Simulation summary

compound; symmetry; case; theory; remark; result
LuAgO2; P6_3/mmc, no. 194; applied [0001]–[1-100] shear of +1.12%; DFT (PBEsol); -; mean electron mass 0.50 m_e
Zn3Se2Te; Imm2; -3% biaxial strain in the (001) plane; LC-ωPBE; -; computed smallest direct gap 6.696 eV
K3Cd2SbO6; C2/m, no. 12; Li_{Cd}; r²SCAN with HSE06 band edges; further charges may be stable; emission width at 300 K (electron capture at charge 0) 0.63 eV
TiCuSn; I4/mmm; -; DFT (r2SCAN); -; states at the Fermi level 0.40 per eV per atom
V4PbC2As; P-6m2, no. 187; -; hybrid DFT (HSE06); -; energy of formation -0.47 eV/atom
weberite-type La3TaO7; -; -; DFT (r2SCAN); -; "strongest infrared line 241 cm-1; strongest infrared line's intensity 2291 km/mol; total infrared intensity 13216 km/mol; highest polar longitudinal frequency 650 cm-1"
orthorhombic silicon(IV) sulfide; -; Al_{Si}; hybrid DFT (HSE06); -; "transition level above valence band (0/-1) 0.74 eV; transition level below conduction band (0/-1) 3.10 eV"
Ca3Ni7In2; R-3m, no. 166; -; DFT (r2SCAN); -; "plasma frequency 2.95 eV; rms Fermi velocity 2.60 ×10⁵ m/s; resistivity times mean free path 15.8 ×10⁻¹⁶ Ω m²; lowest plasma frequency 2.43 eV; highest plasma frequency 3.77 eV; resistivity times mean free path along best axis 11.0 ×10⁻¹⁶ Ω m²"
BaNiPtGe2; I-4m2, no. 119; -; DFT (r2SCAN); -; states at the Fermi level 0.57 per eV per atom
neodymium iridate; P2_1, no. 4; -; DFT (r2SCAN); -; "density 9.30 g/cm³; energy above competing phases 81 meV/atom; states at Fermi level 0.16 per eV per atom"
W2SeTe3; Cm; sheet, 2 layers; r²SCAN+rVV10; -; cleavage energy 0.38 J/m2
Mg3Fe3SnGe2; Pmmn, no. 59; double counting: fixed, bands: pbesol, kelvin: 600; PBEsol+DMFT at 600 K with a fixed double counting; -; magnetic ions' share of the states at the poorer edge of the gap by DMFT, taken as 0 if there is no gap or a wide band sets it 0.00 %
Ca2Cu3Ga5; P-4m2, no. 115; -; DFT (r2SCAN); -; "unscreened plasma energy of free electrons 5.34 eV; least unscreened plasma energy over polarisations 2.68 eV; lowest plasmon 12.99 eV; plasmonic quality −ε1/ε2 at 633 nm 0.34; sunlight absorbed by an opaque piece 34 %; daylight through a 10 nm film 19 %"
YAgO2; R-3m, no. 166; -; DFT (r2SCAN); -; "electronic permittivity 4.60; ionic permittivity 5.34; refractive index 2.14; birefringence 0.059; reflectance below the gap 0.133; electronic polarisability 8.59 Å³ per formula unit"
Ni8Sn; I4/mmm, no. 139; -; DFT (r2SCAN); -; "shear modulus 84.1 GPa; Young's modulus 221 GPa; Poisson ratio 0.31; density 9.47 g/cm³; hydrostatic bulk modulus 196 GPa; universal anisotropy index 0.81"
Mn7(PO4)6; P-1; -; r²SCAN+U; -; "energy above hull 5 meV/atom; density 3.69 g/cm³"
Hf2N2S; Immm, no. 71; self-localized electron; DFT (r2SCAN); no self-trapped carrier was found; trapping energy 0.00 eV
NiPd7Te; Amm2, no. 38; double counting: fixed, bands: r2scan, kelvin: 600; r²SCAN+DMFT at 600 K with a fixed double counting, paramagnetic; -; "paramagnet's gap by DMFT 0.0 eV; paramagnet's largest lasting local moment along one axis by DMFT 0.81 μB; largest instantaneous local moment along one axis by DMFT 1.04 μB"
NiAl6; R-3, no. 148; neutral V_{Al}, simulation box of 63 atoms; OFR2; -; density of states within about 0.4 eV of the Fermi level 0.383 states/eV per atom
BaCaPtSi3; Fmmm, no. 69; -; DFT (r2SCAN); -; "quadrupole coupling size (Ca) 1.20 MHz; highest NQR line (Ca) 0.241 MHz"
Ba3La7Cr7Ti3O30; P1, no. 1; -; r²SCAN+U; -; "elastic constant (C44) 78.1 GPa; elastic constant (C55) 98.0 GPa; elastic constant (C66) 107 GPa; elastic constant (C14) 0.3 GPa; elastic constant (C15) 0.2 GPa; elastic constant (C16) -0.4 GPa"
GaAl3Sb4; P-43m; -; r²SCAN+rVV10; -; "bulk over shear modulus 1.74; longitudinal sound speed 4.69 km/s; transverse sound speed 2.68 km/s; mean sound speed 2.98 km/s; Debye temperature 288 K; minimum lattice thermal conductivity 0.59 W/(m K)"
KNi2O4; P-1; -; hybrid DFT (HSE06); -; "sizes of the largest moments within atomic spheres (Ni) 0.86 μB; sizes of the largest moments within atomic spheres (O) 0.12 μB"
YbPt5; Cm, no. 8; +1% equibiaxial strain in (001); DFT (PBEsol); doubtful; energy relative to the unstrained cell 3.527 meV/atom